With r2SCAN+U+rVV10, we obtain for RbFe2Cl6 (C2, monoclinic) an electron band mass of 11.00 m₀.

Calculations on Rb2TeI6 (Fm-3m) with r2SCAN+rVV10 yield an electron band mass of 0.27 m₀.

With r2SCAN+rVV10, we obtain for ErBiCl6 (C2, monoclinic) an electron band mass of 5.40 m₀.

Calculations on ZnNi9O10 (P-1, triclinic) with r2SCAN+U yield an electron band mass of 0.34 m₀.